Calculated properties

| Compound | Space group | System | Method | Result |
|---|---|---|---|---|
| Mg₂Ti₃O₈ | P-1 | gap: G0W0, wavelength: 589, thickness: 500 | r2SCAN with independent particles and G0W0's gap | polarization anisotropy of the absorption onset 0.08 eV; absorption coefficient at 589 nm 0.00 per μm; theoretical maximum solar cell efficiency for a film 500 nm thick 0.0 %; IPA optical dielectric constant 4.17; V-number 34.2 |
| YZr3Pt4Sn3Sb | P-43m | - | r2SCAN with independent particles and HSE06's gap | polarization anisotropy of the absorption onset 0.00 eV; IPA optical dielectric constant 15.14; theoretical maximum solar cell efficiency for a film 30 nm thick 9.4 %; absorption coefficient at 589 nm 2.93 per μm |
| Mg2TeSe | R3m | - | r2SCAN+rVV10 with independent particles and HSE06's gap | polarization anisotropy of the absorption onset 0.31 eV; IPA optical dielectric constant 4.84; theoretical maximum solar cell efficiency for a film 500 nm thick 5.4 %; absorption coefficient at 589 nm 0.00 per μm |
| Cu₂HgSiTe₂Se₂ | C2 | - | r2SCAN+rVV10 with independent particles and HSE06's gap | polarization anisotropy of the absorption onset 0.25 eV; IPA optical dielectric constant 10.56; theoretical maximum solar cell efficiency for a film 500 nm thick 25.4 %; absorption coefficient at 589 nm 15.29 per μm |